Simulation summary

## ordered Nb$_{0.2}$Ta$_{0.8}$ in I4/mmm, on the lattice of NbW4
PBEsol results
ρ$_{ph}$(300 K) in the ab plane: 10.86 uOhm cm
phonon resistivity ρ$_{ph}$ parallel to c at T = 300 K: 12.05 uOhm cm
e-ph coupling constant: 0.881
conduction-electron mean free path at 300 K: 4.001 nm

## V$_3$S$_4$ in C2/m
r2SCAN results
average on-site IFC (V): 160 N/m
average on-site IFC (S): 161 N/m

## LaNiRhGaP in P4/nmm
r2SCAN results
interband part of Im ε(ω) at a photon energy of 3 eV: 12
interband part of Im ε(ω) at a photon energy of 5 eV: 9.8

## niningerite (MgS)
r2SCAN results
E$_{hull}$: 0.0 meV atom⁻¹
cohesive energy: 4.01 eV/atom
ρ$_{calc}$: 2.66 g cm⁻³
observed: cohesive energy = 739 kJ/mol (heats of formation), density = 2.66 g/cm³ (NaCl type)

## Ti$_2$Co$_5$AlB$_2$ in P4/mbm
r2SCAN results
minimum cobalt–boron bond distance d$_{min}$: 2.03 Å
minimum cobalt–aluminum bond distance d$_{min}$: 2.44 Å
minimum titanium–boron bond distance d$_{min}$: 2.44 Å

## Sr$_3$PtIn in C2/m
r2SCAN results
spectral width of the indefinite-permittivity range: 0.00 eV
average interband contribution to Im(ε) in the 800–2500 nm range: 28

## Sc$_3$Pd$_2$In$_3$ in P$\bar{6}$2m
r2SCAN results
bare intraband plasma frequency ħω_p: 3.91 eV
minimum unscreened ħω_p over polarizations: 2.96 eV
first (lowest) plasmon energy: 12.28 eV
plasmonic FOM (−Re ε/Im ε) at 633 nm: 0.29
solar-weighted absorptance of an optically thick sample: 39 %
T$_{vis}$ of a 10 nm film: 28 %

## ScZr in C2/m
r2SCAN results
V$_{zz}$ at the Sc nucleus: 2.39 ×10²¹ V/m²
Sc-site field-gradient asymmetry parameter: 0.89
Sc quadrupolar coupling magnitude: 12.7 MHz
highest NQR transition frequency for Sc: 2.49 MHz
V$_{zz}$ at the Zr nucleus: 5.41 ×10²¹ V/m²
Zr-site field-gradient asymmetry parameter: 0.71

## K$_2$TiGeO$_5$ in P4/nmm
r2SCAN results
bulk modulus B: 87 GPa

## ZrNb$_3$Ti$_4$Ge$_4$ in Amm2
HISS results
remark: doubtful: this method may have relaxed the cell to another structure than the given one
E$_{mix}$ (ref. NbTiGe and ZrTiGe, both I4/mmm): 1.906 meV atom⁻¹

## Co3Pd9Te8 in C2
r2SCAN results
ρ$_{calc}$: 8.53 g cm⁻³
energy relative to competing phases: 75 meV atom⁻¹
cohesive energy: 3.71 eV/atom
DOS at the Fermi level: 0.38 per eV per atom

## Fe$_3$(PO$_4$)$_4$ in P2$_1$/c
HSE06 results
computed electronic band gap: 0.4 eV

## Sc2Zr3Zn2 in R3m
r2SCAN results
N(E$_F$): 0.30 per eV per atom

## BaRaCaSeO$_6$ in F$\bar{4}$3m
r2SCAN results
lowest q = 0 optical phonon frequency ν$_{opt}$ (minus sign if imaginary): 108.4 cm⁻¹
average ε$_∞$: 3.896
n$_∞$ (orientational average): 1.974
extraordinary minus ordinary refractive index: 0.000

## CaPt$_2$Au$_4$ in I4/mmm
r2SCAN results
modulus of rigidity: 37 GPa
E: 102 GPa

## ZnScSe$_2$ in R$\bar{3}$m, on the lattice of MgScSe2
r2SCAN results
lowest q = 0 optical phonon frequency ν$_{opt}$ (minus sign if imaginary): 73.39 cm⁻¹
ρ$_{ph}$(300 K) in the ab plane: 74.94 uOhm cm
phonon resistivity ρ$_{ph}$ parallel to c at T = 300 K: 60.03 uOhm cm
e-ph coupling constant: 0.429
conduction-electron mean free path at 300 K: 3.754 nm

## Ca3Zn4Ge4 in Immm
r2SCAN results
Ca 3d PDOS at E$_F$ (states/eV/Ca atom): 0.15
Zn 3d PDOS at E$_F$ (states/eV/Zn atom): 0.006
Ge 4s PDOS at E$_F$ (states/eV/Ge atom): 0.021
Ge 4p PDOS at E$_F$ (states/eV/Ge atom): 0.18

## CoPtF$_6$ in R$\bar{3}$, (10$\bar{1}$0) surface plane, 4.3 Å film
r²SCAN+rVV10 results
maximum spin magnetic moment on a single atom: 3.042 μ_B

## stannite Cu$_2$CdSnTe$_4$(001) grown on α-Mg$_3$Sb$_2$(10$\bar{1}$1)
r²SCAN+rVV10 with HSE06 band edges results
valence band offset (film relative to the substrate): -0.379 eV
conduction band offset (film relative to the substrate): -0.384 eV

## SrHfP$_2$ in R$\bar{3}$m
r2SCAN results
enthalpy of formation: -1.4 eV/atom

## Ag4InGaB2S8 in C2
SCAN+rVV10 results
reciprocal of the direction-averaged inverse hole effective mass: 0.929 m_0

## Bi2Ge2Se5 in P-3m1, electrons
r²SCAN with spin–orbit coupling results
remark: The undoped crystal's own electrons and holes change the coefficient by 10 μV/K or more up to 10¹⁹ per cm³ at 600 K and up to 10²⁰ at 900 K, and the second set's often at heavier doping and lower temperature too. Those values, of which some even have their sign reversed, hang on the gap, and on giving electrons and holes the same relaxation time. r2SCAN usually makes a gap too narrow. HSE06 gives these bands a gap of 0.39 eV
peak τ-scaled power factor σS²/τ at 300 K under the constraint abs(S) ≥ 100 μV K⁻¹: 2.1 ×10¹⁰ W/(m K² s)
peak τ-scaled power factor σS²/τ at 600 K under the constraint abs(S) ≥ 100 μV K⁻¹: 6.7 ×10¹⁰ W/(m K² s)

## Pb$_4$SSe$_2$Te in R3m, at 1.5 GPa
PET-OMAD-S (machine-learned potential) results
lowest q = 0 optical phonon frequency ν$_{opt}$ (minus sign if imaginary): 39.04 cm⁻¹

## Ag5InF8 in C2/m, (110) surface, ending in half a plane of Ag over Ag and F, from the bulk band edges
r2SCAN results
E$_{vac}$ − E$_{CBM}$: 5.8 eV

## La4SiBiTe2 in P2/m
r²SCAN+rVV10 results
spectral width of the indefinite-permittivity range: 0.00 eV
average interband contribution to Im(ε) in the 800–2500 nm range: 3.4

## tetragonal InGaSb$_2$(100) [zincblende (110)] grown on cubic C(110)
r²SCAN+rVV10 with HSE06 band edges results
valence band offset (film relative to the substrate): 0.33 eV
conduction band offset (film relative to the substrate): -4.86 eV

## Ba$_2$YAsO$_6$ in Fm$\bar{3}$m
PBEsol results
effective mass of electrons: 0.52 m_0

## Hf4Ta4Ti7Mn in P-43m
r2SCAN results
near-Fermi-level density of states (DOS, window half-width ≈ 0.4 eV): 1.413 states/eV per atom

## α-SnSe
BEEF-vdW, with its ensemble's spread results
enthalpy of formation: -0.5 eV/atom
observed: formation enthalpy = -88.7 kJ/mol (298.15 K)

## Sr$_2$LaNbN$_4$ in Pmn2$_1$, at 600 K
r2SCAN results
median free path of the heat carriers: 26 nm
median group velocity of heat-carrying phonons: 2.6 km/s
median lifetime of heat-carrying phonons: 8.7 ps

## a-Al$_{0.57}$Zn$_{0.37}$Si$_{0.06}$O$_{1.345}$
r²SCAN+rVV10 results
remark: a learned potential made the glass
vibrational specific heat (harmonic, T = 100 K): 0.238 J g⁻¹ K⁻¹
vibrational specific heat (harmonic, T = 150 K): 0.371 J g⁻¹ K⁻¹
vibrational specific heat (harmonic, T = 200 K): 0.483 J g⁻¹ K⁻¹
vibrational specific heat (harmonic, T = 250 K): 0.572 J g⁻¹ K⁻¹
vibrational specific heat (harmonic, T = 300 K): 0.642 J g⁻¹ K⁻¹
vibrational specific heat (harmonic, T = 400 K): 0.737 J g⁻¹ K⁻¹

## YNiCuSn in F$\bar{4}$3m
r2SCAN results
Y 4d PDOS at E$_F$ (states/eV/Y atom): 0.52
Ni 3d PDOS at E$_F$ (states/eV/Ni atom): 0.53
Cu 3d PDOS at E$_F$ (states/eV/Cu atom): 0.098
Sn 5s PDOS at E$_F$ (states/eV/Sn atom): 0.015
Sn 5p PDOS at E$_F$ (states/eV/Sn atom): 0.25